Calculated properties

NiSiS (Pca21) by r²SCAN => total magnetic moment 0.00 μB per formula unit
BaCu₂Sb₂ (P4/nmm) by r2SCAN+rVV10 => total spin moment per formula unit 0.00 μB
TlCuTe (P2₁3) by r²SCAN => net magnetic moment per formula unit 0.00 μB
BiCu2Mg28AlO32 (Cmmm) by r2SCANh => magnetic moment per formula unit 0.00 μB
Mn4Pt4Ni (I4/mmm) by r²SCAN (remark: not the ground state) => total magnetic moment 16.49 μB per formula unit
TiMo₆S₈ (R3̄) by GGA-PBEsol (remark: the magnetic order is undecided) => net moment 0.41 μB/formula unit
Rb₃CaCe₃S₈ (R3̄m) by r2SCAN+rVV10 => magnetic moment 1.00 μB per formula unit
B2 KCl (Pm-3m) by r2SCAN+rVV10 => magnetic moment 0.00 μB/formula unit